DFT results

Q: What does r2SCAN+rVV10 give for tetragonal SrTiN2 (001)/tetragonal Sr2TiO4 (001)?
A: The work of separation is 1.82 J/m², the shortest distance across is 2.42 Å and the interface dipole is 0.233 eV.

Task: estimate the r2SCAN+rVV10 result for hexagonal C (0001)/tetragonal SrNb4O6 (001).
Answer: work of separation 0.809 J/m², shortest distance across 2.97 Å and contact potential 2.91 eV

Q: What does r2SCAN+rVV10 give for delafossite PtCoO2 (0001)/cubic ZnS (111)B, fit 2 (remark: this method failed a lab check: work of separation)?
A: The work of separation is 3.16 J/m².

Task: estimate the r2SCAN+rVV10 result for rhombohedral RbLaO2 (0001)/A-type Nd2O3 (0001).
Answer: work of separation 0.215 J/m², shortest distance across 3.45 Å and interface dipole -0.407 eV